Computed values

Calculations on Sc₂CSb (No. 194) with a learned potential, quasi-harmonic to first order, at constant pressure, on a structure that the potential relaxed and DFT didn't yield a heat capacity at constant pressure at 300 K by a learned potential of 86.4 J/(mol K).